Computed values

r2SCAN gives tetragonal Ca2CuRh3Sn4 [P-4m2] a unit cell volume of 214.1 Å³ and a number of atoms in the cell of 10. r2SCAN gives monoclinic OSSi [Pm] a unit cell volume (Z = 6) of 366.3 Å³ and a volume per atom of 20.35 Å³. r2SCAN+rVV10 predicts that chalcopyrite As2CdSn [I-42d] has a unit cell volume of 447.5 Å³, a number of formula units Z of 4 and a volume per atom of 27.97 Å³. revTPSS gives tetragonal Ag2Cs2S4Ti [P4_2/mcm] a unit cell volume (Z = 2) of 499.5 Å³ and a volume per atom of 27.75 Å³. r2SCAN gives rhombohedral Au4MgSc3 [R-3m] a unit cell volume (hexagonal axes, 24 atoms) of 455.0 Å³ and a volume per atom of 18.96 Å³. r2SCAN+rVV10 predicts that 1T-PtTe2 has a unit cell volume (Z = 1) of 75.16 Å³ and a volume per atom of 25.05 Å³. PET-OMAD-S (machine-learned potential) gives rhombohedral MgSc [R-3m] a unit cell volume (hexagonal axes, Z = 3) of 135.6 Å³. r2SCAN+rVV10 gives Ba3BeZr6Cl18 [R-3c] a unit cell volume (hexagonal axes) of 4245 Å³ and a number of formula units Z of 6. r2SCAN gives orthorhombic Bi2O5Ti [Cmc2_1] a unit cell volume (Z = 4) of 496.6 Å³ and a volume per atom of 15.52 Å³. PBEsol predicts that CsRbCa2As2 [P4mm] has a unit cell volume of 210.4 Å³, a number of atoms in the cell of 6 and a volume per atom of 35.07 Å³. PBEsol predicts that trigonal ordered SrAl0.75Ga0.25SiH [P3m1] has a unit cell volume (16 atoms) of 293.4 Å³. PBEsol gives monoclinic BiGeScTe2Y3 [Pm] a unit cell volume of 216.3 Å³ and a number of formula units Z of 1.